Simulation summary

crystal	space group	theory	result
Ta2Ru6AlZn3	I4mm	MACE-MPA-0 (machine-learned potential)	energy of formation -0.31 eV/atom
KAg2AsCl6	R-3	PBEsol	bulk modulus 17 GPa